Calculated properties

compound & space group & case & theory & γ (relative to bulk and molecular H$_{2}$) [J/m^2] \\
\hline
Ge3Si & P21/m & (010) surface, 11.8 Å film, hydrogen-capped & MACE-MPA-0 (machine-learned potential) & 0.252 \\
Ge$_{5}$Si(001) & P2$_{1}$/m & 9.7 Å layer with hydrogen surface passivation & MACE-MPA-0 (machine-learned potential) & 0.194 \\